Task: estimate the r2SCAN+rVV10 result for orthorhombic MgCu2SnSe4 [Pmn2_1, orthorhombic].
Answer: cell volume (Z = 2) 379.3 Å³

Task: estimate the r2SCAN meta-GGA result for orthorhombic Ca3Mg3Ge2O2 [Fmm2, orthorhombic].
Answer: volume of the unit cell (40 atoms) 719.8 Å³ and volume per atom 17.99 Å³

Task: estimate the PET-MAD-S 1.6 (machine-learned potential) result for rhombohedral CaPdGaGe [R3m, rhombohedral].
Answer: conventional cell volume (hexagonal axes, Z = 3) 248.9 Å³

Task: estimate the DFT (PBEsol) result for orthorhombic MoZr3O8 [C222, orthorhombic].
Answer: unit cell volume 331.3 Å³, number of atoms in the cell 24 and volume per atom 13.80 Å³

Task: estimate the r2SCAN meta-GGA result for CaIn3 [Pm-3m].
Answer: unit cell volume (Z = 1) 102.6 Å³

Q: What does r2SCAN+rVV10 give for 1T-Sc2CCl2 [P-3m1]?
A: The unit-cell volume is 90.15 Å³, the number of atoms in the cell is 5 and the volume per atom is 18.03 Å³.

Task: estimate the HSE06 hybrid DFT result for monoclinic Cu2CdSnTe2Se2 [C2, monoclinic].
Answer: unit cell volume 441.1 Å³ and number of atoms in the cell 16

Task: estimate the r2SCAN meta-GGA result for tetragonal In4C [I4/mmm, tetragonal].
Answer: volume of the unit cell (40 atoms) 1034 Å³

Q: What does r2SCAN+rVV10 give for Tl2AgU2Se6 [C2/m]?
A: The volume of the conventional unit cell (Z = 2) is 662.0 Å³ and the volume per atom is 30.09 Å³.

Q: What does DFT (PBEsol) give for orthorhombic V2Pd [Fmmm, orthorhombic]?
A: The unit-cell volume is 161.8 Å³ and the number of atoms in the cell is 12.

Q: What does r2SCAN+rVV10 give for orthorhombic niobium(IV) iodide [Cmc2_1, orthorhombic]?
A: The unit cell volume (Z = 8) is 1454 Å³.

Task: estimate the r2SCAN meta-GGA result for tetragonal Cu2CdO4 [I4_1/a, tetragonal].
Answer: conventional cell volume (28 atoms) 298.5 Å³

Q: What does WC give for rhombohedral LiLaSe2 [R-3m, rhombohedral]?
A: The volume of the conventional unit cell (hexagonal axes) is 300.3 Å³, the number of formula units Z is 3 and the volume per atom is 25.02 Å³.

Q: What does r2SCAN meta-GGA give for γ-CuI [F-43m]?
A: The volume of the conventional unit cell (8 atoms) is 218.6 Å³.

Task: estimate the PBE+U result for orthorhombic EuAg2Te2 [Pnma, orthorhombic].
Answer: unit-cell volume 580.0 Å³, number of atoms in the cell 20 and volume per atom 29.00 Å³

Q: What does PET-OMat-S (machine-learned potential) give for ZnZr3C2 [P63/mmc]?
A: The unit cell volume is 189.4 Å³ and the number of formula units Z is 2.

Q: What does r2SCAN meta-GGA give for tetragonal CsAgC2 [P4_2/mmc, tetragonal]?
A: The unit cell volume (8 atoms) is 242.1 Å³.

Task: estimate the DFT (PBEsol) result for FeNiB2 [Amm2].
Answer: unit-cell volume 62.09 Å³ and number of atoms in the cell 8

Task: estimate the r2SCAN+rVV10 result for orthorhombic KTa2NbO8 [Cmcm, orthorhombic].
Answer: volume of the unit cell 715.2 Å³ and number of atoms in the cell 48

Q: What does MS2 give for fluorite-type PtGa2 [Fm-3m]?
A: The unit cell volume (Z = 4) is 206.0 Å³.

Task: estimate the r2SCAN+rVV10 result for monoclinic Cs2LiAg3Cl6 [C2, monoclinic].
Answer: volume of the unit cell (Z = 2) 673.4 Å³

Q: What does r2SCAN meta-GGA give for Cr3S4-type FeTi2S4 [C2/m]?
A: The volume of the unit cell (14 atoms) is 237.0 Å³.

Q: What does r2SCAN meta-GGA give for tetragonal CoPdPt2Ni4Ge2Si2 [I4mm, tetragonal]?
A: The unit cell volume is 304.2 Å³, the number of formula units Z is 2 and the volume per atom is 12.68 Å³.

Task: estimate the DFT (PBEsol) result for WC-type niobium mononitride [P-6m2, hexagonal].
Answer: volume of the unit cell 21.19 Å³ and number of atoms in the cell 2

Task: estimate the PET-OMat-S (machine-learned potential) result for tetragonal KLi2BP2 [I4/mmm, tetragonal].
Answer: unit cell volume (Z = 2) 249.1 Å³ and volume per atom 20.76 Å³

Q: What does PET-OMat-S (machine-learned potential) give for orthorhombic GaAlNAs [Pmm2, orthorhombic]?
A: The conventional cell volume is 66.27 Å³ and the number of atoms in the cell is 4.

Q: What does AM05 give for hexagonal Ca2Zn2Sb2O [P6_3/mmc, hexagonal]?
A: The unit-cell volume (14 atoms) is 309.5 Å³ and the volume per atom is 22.11 Å³.

Q: What does r2SCAN meta-GGA give for tetragonal ZrVN [P4/nmm, tetragonal]?
A: The unit cell volume (6 atoms) is 76.44 Å³.

Q: What does r2SCAN+D3(BJ) give for ZrSnSe2Te2 [P-3m1]?
A: The cell volume V (Z = 1) is 175.2 Å³.

Q: What does r2SCAN meta-GGA give for tetragonal LaPdSbO [P4/nmm, tetragonal]?
A: The unit-cell volume is 165.0 Å³, the number of formula units Z is 2 and the volume per atom is 20.63 Å³.

Q: What does EAM (force field) give for tetragonal Fe2PtNi [I4/mmm, tetragonal]?
A: The unit cell volume (8 atoms) is 94.24 Å³.

Q: What does r2SCAN+rVV10 give for BiSbTe4 [P2/m]?
A: The volume of the unit cell is 197.9 Å³ and the number of atoms in the cell is 6.